First-principles data

1. C8H14CuN4O6 (space group P2_1): r2SCAN+rVV10 unit-cell volume (66 atoms) 551.1 Å³
2. PbCl2-type ThS2 (space group Pnma): RPBE cell volume 277.7 Å³, number of atoms in the cell 12